crystal	symmetry	method	reflectance (450 nm) [%]	reflectance (550 nm) [%]	reflectance (633 nm) [%]	reflectance (650 nm) [%]
TiCuGa$_{2}$	No. 123	r²SCAN	49	49	46	46